Calculated properties

Within AM05, Zr2RuN [No. 194] is found to have an energy of formation of -0.97 eV/atom. Within PBE, Mo4CoB3 [No. 140] is found to have an energy of formation of -0.41 eV/atom. Within r2SCAN, BaCaSi2O6 [No. 15] is found to have an energy of formation of -3.23 eV/atom. Within PBE, CaCS3 [No. 167] (remark: doubtful: it includes the strain energy of another functional's geometry) is found to have an energy of formation of -0.61 eV/atom.